PbSi₁₁ in P3m1
functional: GFN1-xTB (tight binding)
cell volume V (12 atoms): 280.3 Å³

IrAuSe₂ in R3̄m
functional: vdW-DF-C09
cell volume V (hexagonal axes, 12 atoms): 267.3 Å³

BaC₂ in C2/c
functional: r²SCAN
cell volume V (Z = 4): 280.3 Å³

TaZrC in P3m1
functional: PBE
cell volume V (Z = 1): 46.14 Å³
volume per atom: 15.38 Å³

ordered Zr₁.₅Ti₀.₅O₃ in R3
functional: r²SCAN
cell volume V (hexagonal axes): 370.2 Å³
number of atoms in the cell: 30
volume per atom: 12.34 Å³

RbRhS₂O₈ in C2/m
functional: r²SCAN+rVV10
cell volume V: 328.3 Å³
number of atoms in the cell: 24

Ge₃Si₅ in I4̄2m
functional: r²SCAN
cell volume V: 336.2 Å³
number of formula units Z: 2

Sn₂HgPb₂Te₅ in P4mm
functional: r²SCAN
cell volume V: 317.6 Å³
number of atoms in the cell: 10